First-principles data

Ti2FeAl (space group P4/mmm) by r²SCAN => bare conduction-electron plasma energy Ep 3.47 eV, smallest principal value of unscreened ħω_p 2.64 eV, lowest volume plasmon energy Ep 16.57 eV, solar absorptance of an opaque sample 44 %, light transmittance τv of a 10 nm layer 18 %, width of the hyperbolic region 0.00 eV